{"compound": "MnRhSe2", "space_group": "Pmm2", "system": "absolute temperature 300 K", "method": "r2SCAN+rVV10", "remark": "metallic, and in good metals electrons carry most of the heat; the lattice part leaves out scattering by electrons, so may be too high", "lattice thermal conductivity κL of an individual 100 nm crystallite along the a axis [W m⁻¹ K⁻¹]": 2.6, "lattice contribution to the thermal conductivity along b within one grain of size 100 nm [W m⁻¹ K⁻¹]": 2.1, "grain-interior phonon thermal conductivity parallel to c at 100 nm grain size [W m⁻¹ K⁻¹]": 0.65}